Calculated properties

| Compound | Method | Cell volume [Å³] | Number of atoms in the cell | Volume per atom [Å³] |
|---|---|---|---|---|
| NiAs-type cobalt monoantimonide | DFT (r2SCAN) | 66.08 | 4 | 16.52 |